r²SCAN run on Pd6Te [R-3m] finished: energy above the convex hull = 43 meV/atom, E_coh = 3.97 eV per atom, density of states at the Fermi energy = 0.67 per eV per atom, bare Sommerfeld coefficient = 11.13 mJ/(mol K²), ρ_calc = 11.43 g/cm3, ΔE_f with SOC = -0.128 eV per atom
r²SCAN run on Pd7SnBi2P2 [I4/mmm] finished: energy above the convex hull = 49 meV/atom, E_coh = 4.02 eV per atom, density of states at the Fermi energy = 0.33 per eV per atom, bare Sommerfeld coefficient = 9.4 mJ/(mol K²), ρ_calc = 9.72 g/cm3, ΔE_f with SOC = -0.396 eV per atom
PBEsol+DMFT run on Mo3Co [Pm-3n] finished: Sommerfeld constant = 21.676 mJ/(mol K²)
PBEsol+DMFT run on N6Ta3TiV2 [R32] finished: Sommerfeld constant = 13.42 mJ/(mol K²)